compound & space group & measured & method & result \\
\hline
ThO2 & Pnma & ThO2 (Fm-3m): refractive index 2.2 (visible spectrum), refractive index 2.1113 (at 589 nm) & r²SCAN shifted to the HSE06 gap & index of refraction along a at a wavelength of 589 nm 2.19; n$_{b}$(589 nm) 2.18; index of refraction along c at a wavelength of 589 nm 2.17 \\
TlAgZrSeS$_{2}$ & P2$_{1}$/m & - & r²SCAN shifted to the HSE06 gap & index of refraction at 4° to the a-axis for a wavelength of 589 nm 3.07; n$_{b}$(589 nm) 3.38; 589 nm index of refraction with vibration direction nearly normal to (001) 3.60 \\
C$_{13}$H$_{15}$BrNO$_{5}$Re & P$\bar{1}$ & - & r²SCAN+rVV10 shifted to the HSE06 gap & refractive index at 589 nm at 24° to the c axis 1.81; index of refraction along a at a wavelength of 589 nm 1.86; index of refraction at 589 nm for light polarized almost perpendicular to the ac-plane 1.93 \\
SrPb$_{2}$S$_{3}$ & Immm & - & r²SCAN shifted to the HSE06 gap+SOC & index of refraction along a at a wavelength of 589 nm 3.61; n$_{b}$(589 nm) 3.94; index of refraction along c at a wavelength of 589 nm 3.56 \\
GdMoO$_{5}$ & P2$_{1}$/c & - & r²SCAN shifted to the HSE06 gap & index of refraction at 16° to the a-axis for a wavelength of 589 nm 2.03; n$_{b}$(589 nm) 2.05; refractive index at 589 nm at 42° to the c axis 2.06 \\
Ag$_{4}$SF & P$\bar{1}$ & - & r²SCAN shifted to the HSE06 gap & refractive index n at 53° from [010] (λ = 589 nm) 2.13; refractive index at 589 nm at 22° to the c axis 3.81; index of refraction at 30° to the a-axis for a wavelength of 589 nm 4.12 \\
Rb$_{2}$PbCuF$_{6}$ & I4/m & - & r²SCAN shifted to the HSE06 gap & n(E ⊥ c) at 589 nm 1.63; index of refraction along c at a wavelength of 589 nm 1.57 \\
NaEuMo2O8 & I-4 & - & r²SCAN shifted to the HSE06 gap & n(E ⊥ c) at 589 nm 2.11; index of refraction along c at a wavelength of 589 nm 2.05 \\
Rb$_{2}$MnFeH$_{6}$ & P$\bar{3}$m1 & - & r²SCAN shifted to the HSE06 gap & n(E ⊥ c) at 589 nm 1.78; index of refraction along c at a wavelength of 589 nm 2.33 \\
CdMn$_{2}$Br$_{6}$ & C2/m & - & r²SCAN+U+rVV10 shifted to the HSE06 gap & refractive index at 589 nm at 38° to the c axis 1.98; n$_{b}$(589 nm) 2.02; index of refraction at 50° to the a-axis for a wavelength of 589 nm 2.03 \\
Ca$_{3}$TeS$_{2}$ & P$\bar{3}$m1 & - & r²SCAN+rVV10 shifted to the HSE06 gap & n(E ⊥ c) at 589 nm 2.42; index of refraction along c at a wavelength of 589 nm 2.40 \\
NiGaBO$_{4}$ & Cmcm & - & r²SCAN+U shifted to the HSE06 gap & index of refraction along a at a wavelength of 589 nm 1.88; n$_{b}$(589 nm) 1.90; index of refraction along c at a wavelength of 589 nm 1.91 \\